DFT (r2SCAN) run on TaMoCSi [R3m] finished: volume of the unit cell (hexagonal axes) = 162.7 Å³, number of formula units Z = 3
DFT (r2SCAN) run on A15 Nb3Ir finished: volume of the unit cell = 136.5 Å³, number of atoms in the cell = 8
DFT (r2SCAN) run on Nb3Pd4C3 [P3] finished: volume of the unit cell (60 atoms) = 773.4 Å³
DFT-PBEsol run on CrNi4 [I4/m] finished: volume of the unit cell = 104.0 Å³, number of formula units Z = 2, volume per atom = 10.40 Å³
DFT-PBEsol run on Sr2Ir3Cu [R-3m] finished: volume of the unit cell (hexagonal axes) = 329.1 Å³, number of atoms in the cell = 18, volume per atom = 18.28 Å³
AM05 run on niobium(II) oxide [Pm-3m] finished: volume of the unit cell = 73.73 Å³, number of atoms in the cell = 6
MACE-MPA-0 (machine-learned potential) run on RuH3 [Pm-3m] finished: volume of the unit cell (4 atoms) = 22.81 Å³, volume per atom = 5.702 Å³
r2SCAN+U run on CsPuVCl6 [P312] finished: volume of the unit cell (9 atoms) = 315.1 Å³, volume per atom = 35.01 Å³
DFT (r2SCAN) run on ScI3O9 [P6_3] (remark: doubtful: this method may have relaxed the cell to another structure than the given one) finished: volume of the unit cell (26 atoms) = 414.8 Å³
DFT (LDA) run on BeS [P-3m1] finished: volume of the unit cell = 60.15 Å³, number of atoms in the cell = 4
PET-OMAD-S (machine-learned potential) run on Si6CSn5 [C2] finished: volume of the unit cell = 551.9 Å³, number of atoms in the cell = 24, volume per atom = 23.00 Å³
rev-vdW-DF2 run on GaGe2BiSe5 [P3m1] finished: volume of the unit cell = 219.5 Å³, number of atoms in the cell = 9, volume per atom = 24.39 Å³
DFT (r2SCAN) run on ZrTa3C4 [C2/m] finished: volume of the unit cell = 184.3 Å³, number of atoms in the cell = 16
DFT-PBEsol run on A-type terbium sesquioxide finished: volume of the unit cell = 67.19 Å³, number of atoms in the cell = 5
DFT-PBE run on Mg6ZnS7 [R-3m] finished: volume of the unit cell (hexagonal axes, 42 atoms) = 742.4 Å³
hybrid DFT (HSE06) run on Na2SnI3Cl [Amm2] finished: volume of the unit cell = 514.4 Å³, number of formula units Z = 2
N12 run on Nb3Si2 [P4/mbm] finished: volume of the unit cell (10 atoms) = 157.8 Å³, volume per atom = 15.78 Å³
HSEsol run on MnFe4Co2Pd [I4/mmm] finished: volume of the unit cell = 199.9 Å³, number of atoms in the cell = 16
DFT (r2SCAN) run on RhOCl [P6_3mc] finished: volume of the unit cell = 91.80 Å³, number of atoms in the cell = 6
r2SCAN+D3(BJ) run on AlGa3S4Br4 [Cm] finished: volume of the unit cell = 613.6 Å³, number of atoms in the cell = 24, volume per atom = 25.57 Å³
DFT-PBEsol run on MgCdHgCuO4 [Cm] finished: volume of the unit cell = 212.6 Å³, number of formula units Z = 2, volume per atom = 13.29 Å³
DFT-PBEsol run on Mg3Zn2O5 [Immm] finished: volume of the unit cell = 190.1 Å³, number of atoms in the cell = 20
DFT-PBEsol run on GeSb2Se4 [I-4m2] finished: volume of the unit cell (14 atoms) = 355.3 Å³, volume per atom = 25.38 Å³
WC run on LiCa2NSe [P4/mmm] finished: volume of the unit cell (5 atoms) = 91.15 Å³, volume per atom = 18.23 Å³